DFT results

compound, space group, case, functional, remark, result
RhTeCl, C2/m, conduction electrons, r2SCAN with spin–orbit coupling, "The undoped crystal's own electrons and holes change the coefficient by 10 μV/K or more up to 10¹⁹ per cm³ at 900 K, and the second set's often at heavier doping and lower temperature too. Those values hang on the gap, and on giving electrons and holes the same relaxation time. r2SCAN usually makes a gap too narrow. HSE06 gives these bands a gap of 1.63 eV", maximum PF/τ at 300 K 27 ×10¹⁰ W/(m K² s); maximum PF/τ at 600 K 65 ×10¹⁰ W/(m K² s); maximum PF/τ at 900 K 90 ×10¹⁰ W/(m K² s)
FePdPt2, P4/mmm, -, EAM (force field), -, frequency of the lowest Γ-point optical mode (negative values denote imaginary frequencies) 110.8 1/cm
FeVSbO6, P42nm, at 300 kelvin, r2SCAN+U, -, "κL,a 13 W/(m K); LTC along the b-axis 13 W/(m K); lattice thermal conductivity along the c axis 15 W/(m K)"
Rb2MnBrCl5, I4mm, -, r2SCAN+U+rVV10, -, ΘCW -26 K
KAlSnS4, I-4, -, r2SCAN+rVV10, -, distance to the convex hull 71 meV/atom; cohesive energy 3.95 eV/atom; D_calc 2.71 g/cm3; heat of formation with spin-orbit effects included -1.027 eV/atom
RbNiNpSe3, P21/m, Mössbauer signal from 237Np nuclei, r2SCAN+rVV10, -, isomeric shift of Np referred to NpAl2 11 mm/s
FeCrF6, R-3, -, HSE06, -, highest Fe on-site moment magnitude within atom-centered spheres 4.14 μB; highest Cr on-site moment magnitude within atom-centered spheres 2.40 μB
CaLu2O4, Cmcm, "gap: own, wavelength: 589, thickness: 500", "r2SCAN with independent particles and PBE0's gap, at long wavelengths", -, independent-particle refractive index in the long-wavelength limit 1.89; long-wavelength birefringence in the independent-particle approximation 0.063
CaMg3Zn, P21/m, -, HSE06, doubtful: it includes the strain energy of another functional's geometry, ΔHf -0.10 eV/atom
LiGaMo2O8, P-1, -, r2SCAN, -, electron band mass 7.80 m_0
Sc6Al2O, Fm-3m, -, r2SCAN, -, logarithmic volume derivative of the magnetic moment 1.31; K 83.8 GPa
Rb5SiO4(OH), C2/m, holes, r2SCAN with spin–orbit coupling, "The holes are so heavy that they may hop rather than move in bands, which the calculation assumes", "Seebeck coefficient (1e+18 cm⁻³ doping, 600 K) 816 μV/K; Seebeck coefficient (1e+19 cm⁻³ doping, 600 K) 618 μV/K; Seebeck coefficient (1e+20 cm⁻³ doping, 600 K) 420 μV/K; Seebeck coefficient (1e+21 cm⁻³ doping, 600 K) 220 μV/K"